Simulation summary

CuInGa4Se8 in P-42m was studied in r²SCAN and r²SCAN+rVV10, where its static εr equals 11.